Calculated properties

crystal & symmetry & theory & volume-normalised absorption cross-section of a small spherical particle in water over 400–700 nm [μm²/μm³] & volume-normalised absorption cross-section of a small spherical particle in water over 700–1350 nm [μm²/μm³] \\
\hline
barium copper nitride (BaCuN) & C2/c, #15 & DFT (r2SCAN) & 12 & 3.4 \\
LaNi2SnN & Cmcm & DFT (r2SCAN) & 21 & 6.1 \\
C10H10AuN2O2S8 & P21/c, no. 14 & r2SCAN+rVV10 & 7.1 & 1.5 \\
Rh-Cu-Zn compound Rh$_2$CuZn$_3$ & P4/mmm, #123 & DFT (r2SCAN) & 18 & 5.7 \\
palladium gold arsenide (Pd$_3$AuAs$_8$) & R$\bar{3}$, #148 & DFT (r2SCAN) & 9.2 & 3.2 \\
Sc-Pt-Ag compound Sc$_4$Pt$_5$Ag & P4/mmm, #123 & DFT (r2SCAN) & 21 & 7.3 \\
nickel boride (Ni$_2$B) & I4/mcm, #140 & DFT (r2SCAN) & 15 & 5.9 \\
strontium yttrium platinum silicide (SrYPt$_4$Si$_4$) & P4mm, #99 & DFT (r2SCAN) & 26 & 5.7 \\
hafnium iron cobalt silicide (HfFeCoSi$_2$) & I$\bar{4}$m2, #119 & DFT (r2SCAN) & 15 & 7.0 \\
InPt2Tb & No. 194 & DFT (r2SCAN) & 22 & 5.6 \\
Pd-Ag-Al compound PdAgAl$_2$ & Fm$\bar{3}$m, #225 & DFT (r2SCAN) & 16 & 8.2 \\
YTaN2 & Pnma & DFT (r2SCAN) & 18 & 5.1 \\
calcium cobalt rhodium silicide (CaCoRhSi$_2$) & I$\bar{4}$m2, #119 & DFT (r2SCAN) & 18 & 6.7 \\
InZrSc2O & No. 123 & DFT (r2SCAN) & 16 & 5.4 \\
titanium gallium nitride (Ti$_7$GaN$_2$) & Fm$\bar{3}$m, #225 & DFT (r2SCAN) & 13 & 5.2 \\
magnesium copper phosphide (Mg$_2$Cu$_3$P) & P6$_3$/mmc, #194 & DFT (r2SCAN) & 13 & 5.1 \\
Li2Au2GaGe & P-6m2 & DFT (r2SCAN) & 16 & 3.9 \\
calcium platinum germanide (Ca$_2$PtGe) & Amm2, #38 & DFT (r2SCAN) & 21 & 6.5 \\
Sr2CuRuO6 & I4/m & r2SCAN+U & 16 & 3.6 \\
Co-Pd compound CoPd$_3$ & I4/mmm, #139 & DFT (r2SCAN) & 14 & 3.4 \\
iridium palladium phosphide (IrPdP) & P4/nmm, #129 & DFT (r2SCAN) & 13 & 3.8 \\
Y-Pd-Al compound Y$_2$Pd$_2$Al$_3$ & C2/m, #12 & DFT (r2SCAN) & 22 & 5.4 \\
Ti-Pd-Zn compound TiPdZn & P$\bar{3}$m1, #164 & DFT (r2SCAN) & 20 & 5.0 \\
Y$_6$AsP$_3$S$_2$ & C2/m, #12 & DFT (r2SCAN) & 9.1 & 20 \\